formula  symmetry  theory  result
B2HfNb2Ru5  Cmmm, orthorhombic  r2SCAN  energy above the convex hull 0.0 meV/atom; crystal binding energy relative to isolated atoms 6.93 eV per atom; total DOS at the Fermi energy 0.23 per eV per atom; Sommerfeld parameter γ from the bare DOS at EF 5.4 mJ/(mol K²); ρ_calc 10.99 g/cm3; ΔEf with SOC -0.623 eV per atom
Nb2V5W2  P-1, triclinic  r2SCAN  energy above the convex hull 99 meV/atom; crystal binding energy relative to isolated atoms 5.78 eV per atom; total DOS at the Fermi energy 1.03 per eV per atom; Sommerfeld parameter γ from the bare DOS at EF 21.78 mJ/(mol K²); ρ_calc 9.92 g/cm3; ΔEf with SOC 0.019 eV per atom
AgAs  P212121, orthorhombic  r2SCAN  energy above the convex hull 89 meV/atom; crystal binding energy relative to isolated atoms 2.78 eV per atom; total DOS at the Fermi energy 0.06 per eV per atom; Sommerfeld parameter γ from the bare DOS at EF 0.28 mJ/(mol K²); ρ_calc 7.41 g/cm3
Al3Au4GeSr2  P-4m2, tetragonal  r2SCAN  energy above the convex hull 55 meV/atom; crystal binding energy relative to isolated atoms 3.83 eV per atom; total DOS at the Fermi energy 0.36 per eV per atom; Sommerfeld parameter γ from the bare DOS at EF 8.5 mJ/(mol K²); ρ_calc 8.72 g/cm3; ΔEf with SOC -0.665 eV per atom